| formula | space group | method | result |
|---|---|---|---|
| AlInS6Zn3 | #160 | PET-OMat-S+D3(BJ) (machine-learned potential) | unit-cell volume (hexagonal axes) 665.9 Å³; number of formula units Z 3 |
| AgTi2 | #139 | DFT (LDA) | cell volume V (Z = 2) 95.98 Å³ |